Calculations on orthorhombic SnZr₂GeO₈ (space group Immm, No. 71) with SevenNet-l3i5 (machine-learned potential) yield a cell volume V of 294.3 Å³ and a number of atoms in the cell of 24.
Calculations on rhombohedral SnPb₄S₂Se₃ (space group R3̄m, No. 166) with DFT-PBEsol yield a conventional cell volume (hexagonal axes, 30 atoms) of 806.3 Å³.
Calculations on monoclinic Pt₈GeSi₇ (space group Pm, No. 6) with SevenNet-l3i5 (machine-learned potential) yield a conventional cell volume of 250.0 Å³ and a number of atoms in the cell of 16.
Calculations on trigonal magnesium mercury telluride (MgHgTe₂) (space group P3m1, No. 156) with r2SCAN+rVV10 yield a volume of the conventional unit cell of 136.4 Å³, a number of formula units Z of 1 and a volume per atom of 34.10 Å³.